CsRbOsO<sub>4</sub> (cesium rubidium osmium oxide) [#82] by DFT (r2SCAN) → volume of the conventional unit cell 376.3 Å³, number of atoms in the cell 14
SrAl<sub>2</sub>Te<sub>4</sub> (strontium aluminum telluride) [#97] by DFT (PBE) → volume of the conventional unit cell (Z = 2) 476.4 Å³